Simulation summary

r2SCAN meta-GGA run on AcGaSi (P2_13, no. 198) finished: total spin moment = 0.00 μB/formula unit
r2SCAN meta-GGA run on Rb2Pt (Fm-3m, no. 225) finished: total spin moment = 0.00 μB/formula unit
HSE06+D3 run on BaAg2GeS4 (I-42m) finished: total spin moment = 0.00 μB/formula unit
DFT-LDA run on tetrataenite (NiFe) finished: total spin moment = 3.21 μB/formula unit
r2SCAN meta-GGA run on LuNiIn2 (Cmcm) finished: total spin moment = 0.00 μB/formula unit
r2SCAN meta-GGA run on LiYSF2 (P4mm) finished: total spin moment = 0.00 μB/formula unit
HSE06 hybrid DFT run on Re3Pt12Co (P4/mmm, no. 123) (remark: another spin order may be lower) finished: total spin moment = 10.44 μB/formula unit
r2SCAN meta-GGA run on TiFeRuIr (F-43m, no. 216) finished: total spin moment = 4.77 μB/formula unit